Calculated properties

## tetragonal V-Cu-Sn compound V2CuSn (P4/mmm, no. 123)
r²SCAN results
(ρλ)_max (worst transport axis): 19.9 ×10⁻¹⁶ Ω m²